At the r2SCAN meta-GGA level, trigonal IrScSrO6 (space group P312) shows an isochoric heat capacity (50 K) of 35.1 J/(mol K), an isochoric heat capacity (100 K) of 78.3 J/(mol K), an isochoric heat capacity (200 K) of 140.4 J/(mol K), an isochoric heat capacity (298 K) of 174.6 J/(mol K), an isochoric heat capacity (600 K) of 208.8 J/(mol K) and an isochoric heat capacity (1000 K) of 218.7 J/(mol K). At the r2SCAN meta-GGA level, orthorhombic Zn3Cs4F10 (space group Cmce) shows an isochoric heat capacity (50 K) of 139 J/(mol K), an isochoric heat capacity (100 K) of 253 J/(mol K), an isochoric heat capacity (200 K) of 354 J/(mol K), an isochoric heat capacity (298 K) of 388 J/(mol K), an isochoric heat capacity (600 K) of 415 J/(mol K) and an isochoric heat capacity (1000 K) of 420 J/(mol K). According to r2SCAN meta-GGA, monoclinic niobium dioxide (NbO2) (space group C2) has an isochoric heat capacity (50 K) of 7.5 J/(mol K), an isochoric heat capacity (100 K) of 22.5 J/(mol K), an isochoric heat capacity (200 K) of 45.6 J/(mol K), an isochoric heat capacity (298 K) of 57.3 J/(mol K), an isochoric heat capacity (600 K) of 69.3 J/(mol K) and an isochoric heat capacity (1000 K) of 72.6 J/(mol K). In the lab, NbO2 (I41/a) shows a heat capacity of 57.53 J/(mol K) (298 K). At the r2SCAN meta-GGA level, orthorhombic Na2Si2S5 (space group Cmcm) shows an isochoric heat capacity (50 K) of 58.5 J/(mol K), an isochoric heat capacity (100 K) of 113.4 J/(mol K), an isochoric heat capacity (200 K) of 168.3 J/(mol K), an isochoric heat capacity (298 K) of 192.6 J/(mol K), an isochoric heat capacity (600 K) of 215.1 J/(mol K) and an isochoric heat capacity (1000 K) of 220.5 J/(mol K).